- CaSbO2Cl [P21/m], +2% biaxial strain in the (001) plane: G0W0+BSE Eb (lowest direct exciton) 0.838 eV, E_opt (first bright exciton) 5.236 eV, refractive index n at 589 nm with electron-hole interaction 2.011
- LiTlTiF6 [P312]: HSE06+BSE Eb (lowest direct exciton) 2.202 eV, E_opt (first bright exciton) 3.412 eV, refractive index n at 589 nm with electron-hole interaction 1.778